First-principles data

| Crystal | Symmetry | Method | Constringence | Spread in the absorption edge across light polarizations [eV] | Electronic contribution to the relative permittivity at the independent-particle level | Maximum theoretical power conversion efficiency (PCE) of a solar absorber layer 500 nm thick [%] | Absorption coefficient at 589 nm [per μm] | experimental value |
|---|---|---|---|---|---|---|---|---|
| rock-salt MgSe | Fm-3m | r2SCAN with independent particles and G0W0's gap | 22.6 | 0.00 | 5.42 | 0.0 | 0.00 | electronic permittivity = 5.9 (rock salt) |